{"compound": "Ga9Ir2", "space_group": "No. 7", "method": "r2SCAN meta-GGA", "formation energy from the elements [eV/atom]": -0.3}